HSE06 predicts that YPtP (No. 187) has a net magnetic moment of 0.00 μB per formula unit. r2SCAN gives Ni7Pt4 (P-1) a net magnetic moment of 7.11 μB per formula unit. r2SCAN predicts that Sc3Ga5 (No. 62) has a net magnetic moment of 0.00 μB per formula unit. r2SCAN predicts that HfS2 (No. 164) has a net magnetic moment of 0.00 μB per formula unit. r2SCAN+rVV10 gives Ba4SrO5 (No. 166) a net magnetic moment of 0.00 μB per formula unit. PBEsol gives Ir10CoNi (No. 139) (remark: another spin order may be lower) a net magnetic moment of 1.89 μB per formula unit. r2SCAN+U gives PbMnO3 (No. 194) a net magnetic moment of 0.00 μB per formula unit. PBE predicts that Co3Al (No. 221) has a net magnetic moment of 3.81 μB per formula unit. r2SCAN+rVV10 predicts that Na3Au (Cmcm) has a net magnetic moment of 0.00 μB per formula unit. PBEsol gives VNbSe4 (No. 65) a net magnetic moment of 0.35 μB per formula unit. PBEsol gives Co3ZnH (No. 123) a net magnetic moment of 0.00 μB per formula unit. r2SCAN+D4 gives SbCl4F (No. 82) a net magnetic moment of 0.00 μB per formula unit. HSE06+D3 predicts that Sb2O3 (No. 62) has a net magnetic moment of 0.00 μB per formula unit. PBEsol predicts that Mn2Co3Al (No. 65) has a net magnetic moment of 8.02 μB per formula unit. r2SCAN+rVV10 predicts that BaHfSe3 (No. 194) has a net magnetic moment of 0.00 μB per formula unit. r2SCAN predicts that Zr3Nb2Ga3C (P63/mcm) has a net magnetic moment of 0.00 μB per formula unit. r2SCAN+U gives Na2Cr3Si2O8 (No. 79) a net magnetic moment of 4.00 μB per formula unit. PBEsol predicts that WPtNi (No. 129) (remark: another spin order may be lower) has a net magnetic moment of 0.56 μB per formula unit. r2SCAN predicts that NaMoO3 (Pm-3m) (remark: the magnetic order is undecided) has a net magnetic moment of 0.17 μB per formula unit. r2SCAN predicts that TaCoGe (No. 62) has a net magnetic moment of 0.00 μB per formula unit. LDA predicts that Fe6BSiGe (No. 174) (remark: another spin order may be lower) has a net magnetic moment of 11.93 μB per formula unit. r2SCANh gives CuBS2 (I-42d) a net magnetic moment of 0.00 μB per formula unit. r2SCAN predicts that Sc4CoZnGa2 (R-3m) (remark: another spin order may be lower) has a net magnetic moment of 0.58 μB per formula unit. PBE predicts that YZrBO5 (No. 15) has a net magnetic moment of 0.00 μB per formula unit. mTASK gives Cs2MoOBr5 (No. 107) (remark: another spin order may be lower) a net magnetic moment of 1.00 μB per formula unit. PBEsol predicts that Ti5Mo9P7 (P-6) has a net magnetic moment of 0.00 μB per formula unit. r2SCAN predicts that Ca3Sc2Si3O12 (No. 230) has a net magnetic moment of 0.00 μB per formula unit. r2SCAN predicts that K2Ta5N8 (No. 10) has a net magnetic moment of 0.00 μB per formula unit. r2SCAN gives Ho2ZrOs2Si3 (No. 63) (remark: 4f moments left out) a net magnetic moment of 0.00 μB per formula unit. HSE06 predicts that CdZn19Sn20N40 (No. 1) has a net magnetic moment of 0.00 μB per formula unit. LDA gives TiVO4 (No. 30) a net magnetic moment of 1.00 μB per formula unit. r2SCAN predicts that SrOs2O6 (No. 162) has a net magnetic moment of 0.00 μB per formula unit.